Computed values

According to HSE, Sr₂CrMoO₆ (space group P2₁/c) has a calculated least direct gap of 0.93 eV.
According to B3LYP, CaGe3Se4 (space group P1) has a calculated least direct gap of 2.27 eV, a calculated band gap with spin-orbit coupling of 2.21 eV, a density of 4.24 g/cm³ and an energy above competing phases of 23 meV/atom.